Simulation summary

tetragonal IrTi₇ (#139); SevenNet-l3i5 (machine-learned potential) (remark: doubtful: it relaxed to a cell whose proportions differ from the given one's by over 8%); cell volume 266.1 Å³; number of atoms in the cell 16
rhombohedral KLiBi₂O₆ (#155); GGA-PBEsol; volume of the conventional unit cell (hexagonal axes) 407.8 Å³; number of formula units Z 3; volume per atom 13.59 Å³
tetragonal MgZr₄Cu (#123); r²SCAN+D3(BJ)+SOC; unit cell volume 125.0 Å³; number of formula units Z 1; volume per atom 20.83 Å³
Mn2PtVO6 (R3); r²SCAN+rVV10; volume of the conventional unit cell (hexagonal axes) 321.9 Å³; number of atoms in the cell 30
cubic Ti₄Ni₃Ag₅Al₄ (#215); vdW-DF2; cell volume 260.1 Å³; number of atoms in the cell 16
cubic TmHO (#215); r²SCAN; cell volume 145.6 Å³; number of atoms in the cell 12
GeMoSe5 (P-1); r²SCAN+rVV10; unit-cell volume (Z = 8) 1485 Å³
cubic double perovskite Cs₂InBiCl₆; GGA-PBEsol; unit cell volume 1398 Å³; number of formula units Z 4; volume per atom 34.96 Å³
tetragonal NpRh₂Ge₂ (#139); GGA-PBE; unit cell volume 179.1 Å³; number of formula units Z 2
cubic Laves phase YIr₂; MACE-MPA-0 (machine-learned potential); unit cell volume (24 atoms) 436.3 Å³
InGa2P3 (Cm); GFN1-xTB (tight binding); volume of the conventional unit cell (24 atoms) 561.8 Å³; volume per atom 23.41 Å³
trigonal SrMn₅O₆ (#157); PBE+U; cell volume (12 atoms) 179.9 Å³; volume per atom 14.99 Å³
tetragonal Th₄IrAs₃ (#129); r²SCAN; cell volume (16 atoms) 428.2 Å³
monoclinic PtPdSe₄ (#14); rev-vdW-DF2; cell volume (Z = 2) 267.1 Å³; volume per atom 22.26 Å³
K4Ge4TaNb3O20 (P21); r²SCAN; volume of the unit cell (64 atoms) 995.2 Å³
InSb-I; GGA-PBE; unit cell volume 292.2 Å³; number of atoms in the cell 8
Cd2ZnSe3 (P3m1); PET-MAD-S 1.6 (machine-learned potential); unit cell volume 160.4 Å³; number of atoms in the cell 6
tetragonal Fe₂Pd₃CuAl₆ (#123); r²SCAN; unit cell volume (12 atoms) 158.9 Å³; volume per atom 13.24 Å³
tetragonal TaSbSe₅ (#107); MACE-MPA-0 (machine-learned potential); cell volume V (14 atoms) 662.9 Å³
theta-Al₂O₃; DFT-LDA; cell volume (Z = 4) 184.4 Å³; volume per atom 9.219 Å³
Si5GeSn4 (R3m); GFN1-xTB (tight binding); unit cell volume (hexagonal axes) 792.9 Å³; number of atoms in the cell 30
hexagonal LiBaAs (#187); r²SCAN; volume of the conventional unit cell (3 atoms) 81.26 Å³
orthorhombic SrLu₂Se₄ (#62); r²SCAN; unit cell volume (28 atoms) 749.8 Å³
chalcopyrite CuInS₂; PET-OMAD-S+D3(BJ) (machine-learned potential); unit cell volume (16 atoms) 322.2 Å³
tetragonal Cr₄Ga (#87); GGA-PBEsol; cell volume V (Z = 2) 116.3 Å³
Cd10SeSTe8 (Pm); PET-OMAD-S (machine-learned potential); conventional cell volume 651.7 Å³; number of atoms in the cell 20; volume per atom 32.59 Å³
hexagonal BaPdCu (#187); DFT-LDA; volume of the unit cell (Z = 1) 69.27 Å³
trigonal ordered Sr₀.₂₅Ca₀.₇₅Ag (#156); HISS; conventional cell volume 272.2 Å³; number of atoms in the cell 8; volume per atom 34.02 Å³
trigonal RbPbBiF₆ (#143); r²SCAN; conventional cell volume (9 atoms) 142.9 Å³
orthorhombic Ca₆Pt₅ (#71); r²SCAN; unit cell volume 500.9 Å³; number of formula units Z 2; volume per atom 22.77 Å³
POFCl2 (P21/c); rVV10; volume of the unit cell 418.3 Å³; number of atoms in the cell 20
Ti6GeC3 (P21/m); r²SCAN; cell volume V (Z = 2) 261.2 Å³; volume per atom 13.06 Å³